DFT results

monoclinic AgGa(SeO4)2 [#12]
functional: DFT-r2SCAN
isochoric heat capacity (50 K): 52 J/(mol K)
isochoric heat capacity (100 K): 109 J/(mol K)
isochoric heat capacity (200 K): 181 J/(mol K)
isochoric heat capacity (298 K): 221 J/(mol K)
isochoric heat capacity (600 K): 271 J/(mol K)
isochoric heat capacity (1000 K): 288 J/(mol K)

tetragonal BaMgSbF [#129]
functional: r²SCAN+rVV10
isochoric heat capacity (50 K): 33.2 J/(mol K)
isochoric heat capacity (100 K): 65.2 J/(mol K)
isochoric heat capacity (200 K): 88.0 J/(mol K)
isochoric heat capacity (298 K): 94.0 J/(mol K)
isochoric heat capacity (600 K): 98.4 J/(mol K)
isochoric heat capacity (1000 K): 99.2 J/(mol K)

triclinic NaLuP2S6 [#2]
functional: DFT-r2SCAN
isochoric heat capacity (50 K): 61 J/(mol K)
isochoric heat capacity (100 K): 125 J/(mol K)
isochoric heat capacity (200 K): 187 J/(mol K)
isochoric heat capacity (298 K): 214 J/(mol K)
isochoric heat capacity (600 K): 239 J/(mol K)
isochoric heat capacity (1000 K): 245 J/(mol K)

monoclinic Mg2Pd3O8 [#12]
functional: DFT-r2SCAN
isochoric heat capacity (50 K): 21 J/(mol K)
isochoric heat capacity (100 K): 70 J/(mol K)
isochoric heat capacity (200 K): 173 J/(mol K)
isochoric heat capacity (298 K): 234 J/(mol K)
isochoric heat capacity (600 K): 296 J/(mol K)
isochoric heat capacity (1000 K): 313 J/(mol K)

tau-Ta2Ni21B6
functional: DFT-r2SCAN
isochoric heat capacity (50 K): 96 J/(mol K)
isochoric heat capacity (100 K): 302 J/(mol K)
isochoric heat capacity (200 K): 525 J/(mol K)
isochoric heat capacity (298 K): 615 J/(mol K)
isochoric heat capacity (600 K): 693 J/(mol K)
isochoric heat capacity (1000 K): 710 J/(mol K)

monoclinic BaLa2(Te3O8)(TeO3)2 [#15]
functional: DFT-r2SCAN
isochoric heat capacity (50 K): 119 J/(mol K)
isochoric heat capacity (100 K): 242 J/(mol K)
isochoric heat capacity (200 K): 374 J/(mol K)
isochoric heat capacity (298 K): 440 J/(mol K)
isochoric heat capacity (600 K): 515 J/(mol K)
isochoric heat capacity (1000 K): 535 J/(mol K)

CaCo2As2 [I4/mmm]
functional: DFT-r2SCAN
isochoric heat capacity (50 K): 26.5 J/(mol K)
isochoric heat capacity (100 K): 71.5 J/(mol K)
isochoric heat capacity (200 K): 106.5 J/(mol K)
isochoric heat capacity (298 K): 116.0 J/(mol K)
isochoric heat capacity (600 K): 122.5 J/(mol K)
isochoric heat capacity (1000 K): 124.0 J/(mol K)

trigonal HgSnSe [#156]
functional: r²SCAN+rVV10
isochoric heat capacity (50 K): 50.1 J/(mol K)
isochoric heat capacity (100 K): 66.6 J/(mol K)
isochoric heat capacity (200 K): 72.6 J/(mol K)
isochoric heat capacity (298 K): 73.8 J/(mol K)
isochoric heat capacity (600 K): 74.7 J/(mol K)
isochoric heat capacity (1000 K): 74.7 J/(mol K)

Be2SeS [I-42d]
functional: DFT-r2SCAN
isochoric heat capacity (50 K): 9.2 J/(mol K)
isochoric heat capacity (100 K): 28.4 J/(mol K)
isochoric heat capacity (200 K): 58.8 J/(mol K)
isochoric heat capacity (298 K): 75.6 J/(mol K)
isochoric heat capacity (600 K): 92.4 J/(mol K)
isochoric heat capacity (1000 K): 97.2 J/(mol K)

HfVO4 [C2/m]
functional: r²SCAN+U
isochoric heat capacity (50 K): 15.6 J/(mol K)
isochoric heat capacity (100 K): 45.0 J/(mol K)
isochoric heat capacity (200 K): 87.6 J/(mol K)
isochoric heat capacity (298 K): 111.6 J/(mol K)
isochoric heat capacity (600 K): 137.4 J/(mol K)
isochoric heat capacity (1000 K): 144.6 J/(mol K)

orthorhombic SrYO(BO3) [#62]
functional: DFT-r2SCAN
isochoric heat capacity (50 K): 20.3 J/(mol K)
isochoric heat capacity (100 K): 56.7 J/(mol K)
isochoric heat capacity (200 K): 100.8 J/(mol K)
isochoric heat capacity (298 K): 123.9 J/(mol K)
isochoric heat capacity (600 K): 154.7 J/(mol K)
isochoric heat capacity (1000 K): 166.6 J/(mol K)

tetragonal SrAc2H4S2 [#139]
functional: DFT-r2SCAN
isochoric heat capacity (50 K): 46.8 J/(mol K)
isochoric heat capacity (100 K): 88.2 J/(mol K)
isochoric heat capacity (200 K): 125.1 J/(mol K)
isochoric heat capacity (298 K): 152.1 J/(mol K)
isochoric heat capacity (600 K): 197.1 J/(mol K)
isochoric heat capacity (1000 K): 213.3 J/(mol K)